DFT results

MACE-MPA-0 (machine-learned potential) predicts that Mo1 Pd3 [#166] has a conventional cell volume (hexagonal axes, Z = 3) of 184.3 Å³.
r2SCAN gives Ge1 S10 Si1 Tl4 [#1] a conventional cell volume of 463.8 Å³, a number of atoms in the cell of 16 and a volume per atom of 28.99 Å³.
PBEsol predicts that Cu1 K2 Nb1 S4 [#70] has a conventional cell volume of 1632 Å³, a number of formula units Z of 8 and a volume per atom of 25.49 Å³.
PBEsol gives As2 Cs3 Na2 Rb1 [#156] a conventional cell volume of 302.9 Å³ and a number of formula units Z of 1.
r2SCAN gives L12 FeNi3 [#221] a conventional cell volume (Z = 1) of 43.40 Å³.
LDA gives SrHfPd2Al [I-4m2] a conventional cell volume (Z = 2) of 205.1 Å³.
PBEsol gives As1 Pb4 [#139] a conventional cell volume (Z = 2) of 279.7 Å³.
r2SCAN gives Ir1 Nb1 Ta1 [#35] a conventional cell volume of 997.8 Å³ and a number of formula units Z of 20.
PBEsol gives Cu2Si [Fm-3m] a conventional cell volume of 162.6 Å³ and a number of atoms in the cell of 12.
HSE06 predicts that lithium hexafluorophosphate [#225] has a conventional cell volume of 390.9 Å³ and a number of atoms in the cell of 32.
r2SCAN predicts that Li2Y2US6 [C2/m] has a conventional cell volume (Z = 2) of 501.4 Å³ and a volume per atom of 22.79 Å³.
PBEsol predicts that CsAuO [I4/mmm] has a conventional cell volume (24 atoms) of 625.7 Å³ and a volume per atom of 26.07 Å³.
r2SCAN gives Bi1 Nb1 O5 Sr1 [#14] a conventional cell volume (Z = 4) of 522.6 Å³.
r2SCAN predicts that TlPb2Ta3O10 [P4/mmm] has a conventional cell volume (16 atoms) of 236.8 Å³.
r2SCAN gives Hf2 Pd1 Zn1 [#123] a conventional cell volume (4 atoms) of 71.48 Å³.
PET-OMat-S (machine-learned potential) predicts that Ag3 S3 Te1 [#11] has a conventional cell volume (14 atoms) of 334.0 Å³.
r²SCAN+D3(BJ)-ATM gives C2 Nb1 Ta1 W2 [#6] a conventional cell volume of 78.35 Å³ and a number of formula units Z of 1.
PBE+U gives B1 Cr1 La1 O5 [#144] a conventional cell volume (24 atoms) of 301.4 Å³.
r2SCAN gives Al1 Mo1 [#129] a conventional cell volume of 60.90 Å³ and a number of formula units Z of 2.
MACE-MPA-0+D3(BJ) (machine-learned potential) predicts that CdHgZn4O6 [P3m1] has a conventional cell volume (Z = 1) of 164.2 Å³ and a volume per atom of 13.68 Å³.
SevenNet-l3i5 (machine-learned potential) gives InGa3P2Sb2 [Pm] a conventional cell volume of 211.1 Å³ and a number of formula units Z of 1.
PBEsol gives Ge4 Ni1 Pd1 [#166] a conventional cell volume (hexagonal axes, 18 atoms) of 297.8 Å³ and a volume per atom of 16.55 Å³.
r2SCAN gives Rh4 Ti1 [#87] a conventional cell volume (10 atoms) of 139.8 Å³.
r²SCAN+rVV10 predicts that lanthanum monobromide [#166] has a conventional cell volume (hexagonal axes) of 169.4 Å³ and a number of atoms in the cell of 6.